Calculated properties

1. monoclinic RhClI2 (C2/m), nanosheet, 2 ML: rVV10 electron band mass 1.53 mₑ
2. monoclinic Lu2YK3Te6 (C2/m): r2SCAN+rVV10 (remark: doubtful) electron band mass 0.46 mₑ
3. RbYGeS3 (P21/m): r2SCAN+rVV10 electron band mass 0.52 mₑ
4. orthorhombic ZnSrOSe (P212121): r²SCAN electron band mass 0.26 mₑ
5. BaMoO4 (P21/m): GGA-PBEsol (remark: doubtful) electron band mass 3.41 mₑ
6. monoclinic InSe (C2/m), -1.5% (100) biaxial strain: HSE06+D3 (remark: doubtful) electron band mass 0.24 mₑ; vs observed: unstrained InSe (phase not stated): electron mass 0.143 m_e
7. hexagonal ZnBaOTe (P63mc): r2SCAN+D3(BJ) electron band mass 0.21 mₑ
8. orthorhombic InHg2KS4 (I222): r2SCAN+rVV10 electron band mass 0.30 mₑ
9. SrGa2S4 (I422): r²SCAN electron band mass 0.43 mₑ
10. rhombohedral PbTl2Te2 (R-3m): r2SCAN+rVV10 electron band mass 0.17 mₑ
11. monoclinic Zn2AgNaBr6 (C2/c): r2SCAN+rVV10 electron band mass 0.31 mₑ
12. tetragonal UH4I5 (I4): r2SCAN+rVV10 electron band mass 4.90 mₑ
13. trigonal V4Ti2O9 (P-3c1): r2SCAN+U electron band mass 9.50 mₑ
14. monoclinic Ga2MgBr4 (C2/m): r2SCAN+rVV10 electron band mass 1.00 mₑ
15. triclinic AuTm3O6 (P-1): r²SCAN electron band mass 2.10 mₑ
16. triclinic C6Al2Cl10N2S4 (P-1), under 0.5 GPa: rVV10 (remark: doubtful) electron band mass 1.74 mₑ
17. tetragonal PtBaBr4 (I-4m2): r2SCAN+rVV10 electron band mass 0.76 mₑ
18. rhombohedral Rh3CoP4S4 (R3): TASK electron band mass 0.65 mₑ
19. V2O3F (C2): r2SCAN+U electron band mass 4.30 mₑ
20. C3H5AuFN (P21/m): r2SCAN+D3(BJ) (remark: doubtful) electron band mass 1.68 mₑ
21. Sr3Mg2Cu2P4 (P-3m1): r²SCAN electron band mass 0.72 mₑ
22. trigonal Bi2AcLi2Na (P-3m1): r2SCAN+rVV10 electron band mass 0.45 mₑ
23. trigonal MoY2Ba3O9 (P-3m1): r²SCAN electron band mass 1.40 mₑ
24. orthorhombic ScSbS2F2 (Pmn21): r2SCAN+D3(BJ) electron band mass 1.22 mₑ